When CO2 [Pa-3] is calculated with LDA, the volume of the conventional unit cell (12 atoms) is 144.8 Å³ and the volume per atom is 12.07 Å³.
When CaMg [Pnma] is calculated with r2SCAN+D4, the cell volume is 244.5 Å³, the number of atoms in the cell is 8 and the volume per atom is 30.56 Å³.
When Au3TlTiS4 [P-43m] is calculated with PBEsol, the cell volume is 214.9 Å³ and the number of atoms in the cell is 9.
We ran HISS on Pb2Sn2Se2TeS [Pmm2] and found that its cell volume V is 233.9 Å³ and its number of formula units Z is 1.
When Sc5SbSe2Te7 [P3m1] is calculated with LDA, the cell volume V is 404.6 Å³ and the number of formula units Z is 1.
When SiGe5P8 [Pm] is calculated with PET-MAD-S 1.6 (machine-learned potential), the unit cell volume is 320.8 Å³ and the number of atoms in the cell is 14.
When LaAs2 [P21/c] is calculated with r2SCAN, the unit cell volume (12 atoms) is 305.6 Å³.
When Ti3MoN2 [Imm2] is calculated with PET-MAD-S 1.6 (machine-learned potential), the cell volume V is 147.4 Å³, the number of formula units Z is 2 and the volume per atom is 12.28 Å³.
When MgCdZn2S4 [P-42m] is calculated with LDA, the unit cell volume (8 atoms) is 167.5 Å³ and the volume per atom is 20.94 Å³.
When ilmenite-type LiTaO3 [R-3] is calculated with PBE, the unit cell volume (hexagonal axes, 30 atoms) is 346.9 Å³.
We ran HSE06 on chalcopyrite MgSiP2 [I-42d] and found that its cell volume (16 atoms) is 332.8 Å³ and its volume per atom is 20.80 Å³.
We ran r2SCAN+rVV10 on Hf4Se [Pm-3m] and found that its unit-cell volume is 116.7 Å³, its number of formula units Z is 1 and its volume per atom is 23.35 Å³.
We ran r2SCAN+rVV10 on Tl3La2NpTe6 [C2/m] and found that its volume of the conventional unit cell (24 atoms) is 883.2 Å³ and its volume per atom is 36.80 Å³.
When Mg4RuCu3 [P4/mmm] is calculated with r2SCAN, the unit-cell volume (Z = 1) is 120.8 Å³ and the volume per atom is 15.10 Å³.
We ran HISS on Ce3GaN [Pm-3m] (remark: doubtful) and found that its cell volume V (5 atoms) is 125.0 Å³.
When La2Rh [Fm-3m] is calculated with LDA, the unit cell volume (Z = 4) is 329.9 Å³ and the volume per atom is 27.49 Å³.